SrIn$_{2}$As$_{2}$O$_{7}$ in R32, No. 155 by DFT-r2SCAN => maximum electronic contribution to the Pockels coefficient 1.05 pm/V
strontium gallate in Ama2, No. 40 by DFT-r2SCAN => maximum electronic contribution to the Pockels coefficient 0.57 pm/V